| compound | space group | theory | remark | result |
|---|---|---|---|---|
| Pb5Se2S2Te | Immm | DFT (r2SCAN) | - | unit cell volume 588.7 Å³; number of formula units Z 2 |
| CrPd9Sn2 | P4/mmm | DFT (r2SCAN) | - | volume of the conventional unit cell 187.4 Å³; number of atoms in the cell 12; volume per atom 15.62 Å³ |
| BaRh2B2 | I4/mmm | DFT (r2SCAN) | - | volume of the unit cell (10 atoms) 174.9 Å³; volume per atom 17.49 Å³ |
| LiMg | P4/mmm | DFT (PBE) | - | unit cell volume 40.55 Å³; number of formula units Z 1 |
| CuAuAg4 | C2/m | hybrid DFT (HSE06) | - | unit-cell volume (12 atoms) 201.7 Å³; volume per atom 16.81 Å³ |
| NaOsF6 | R-3m | HSE12 | - | unit cell volume (hexagonal axes) 342.3 Å³; number of formula units Z 3 |
| FeCo3B2 | Fmm2 | DFT (PBEsol) | - | conventional cell volume (Z = 4) 203.4 Å³; volume per atom 8.477 Å³ |
| BaTiGe | P4/nmm | MACE-MPA-0 (machine-learned potential) | - | unit-cell volume (Z = 2) 196.2 Å³ |
| PbWSiN4 | P63 | DFT (r2SCAN) | - | cell volume 672.0 Å³; number of atoms in the cell 42 |
| hcp silver | - | DFT (PBE) | - | unit cell volume 35.80 Å³; number of atoms in the cell 2; volume per atom 17.90 Å³ |
| Co3Al | Pm-3m | DFT (PBEsol) | - | volume of the unit cell (4 atoms) 43.87 Å³ |
| lead(IV) sulfide | P42/nmc | r2SCAN+D3(BJ) | doubtful: it relaxed to a cell whose proportions differ from the given one's by over 8% | cell volume 159.8 Å³; number of atoms in the cell 6; volume per atom 26.63 Å³ |